First-principles data

With PET-OMat-S (machine-learned potential), we obtain for BeCd$_{3}$ZnTe$_{5}$ (R3m) a unit-cell volume (hexagonal axes) of 964.2 Å³ and a number of atoms in the cell of 30.

With HSE, we obtain for AgCd$_{2}$InSe$_{4}$ (I-42m) a unit cell volume of 458.8 Å³ and a number of atoms in the cell of 16.

Calculations on HfFeSi$_{2}$ (Immm) with GGA-PBE yield a conventional cell volume of 671.0 Å³, a number of atoms in the cell of 48 and a volume per atom of 13.98 Å³.

With r²SCAN, we obtain for Sr2MgReO6 (C2/m) a conventional cell volume of 245.0 Å³ and a number of atoms in the cell of 20.

With PET-OMat-S (machine-learned potential), we obtain for SrCaNI (P6$_{3}$mc) a unit cell volume of 202.0 Å³ and a number of formula units Z of 2.

With r²SCAN, we obtain for ZrPdNiGa (F-43m) a volume of the conventional unit cell (Z = 4) of 244.7 Å³ and a volume per atom of 15.30 Å³.

Calculations on HfZrTiN$_{3}$ (Imm2) with GGA-PBE yield a cell volume of 134.8 Å³ and a number of formula units Z of 2.

Calculations on Ti$_{3}$Cr$_{2}$Ge$_{3}$ (P6$_{3}$/mcm) with GGA-PBEsol yield a unit-cell volume of 225.6 Å³ and a number of formula units Z of 2.

With GGA-PBEsol, we obtain for hcp Hf (P6$_{3}$/mmc) a unit cell volume of 43.39 Å³ and a number of atoms in the cell of 2.

Calculations on SrPdO$_{3}$ (Cmcm) with GGA-PBEsol yield a unit cell volume (20 atoms) of 242.8 Å³.

Calculations on GaSb (Pa-3) with GGA-PBE yield a volume of the conventional unit cell of 438.2 Å³ and a number of formula units Z of 8.

Calculations on Ca$_{2}$HfZrSbP$_{3}$ (Pm) with GGA-PBEsol yield a cell volume of 175.2 Å³ and a number of formula units Z of 1.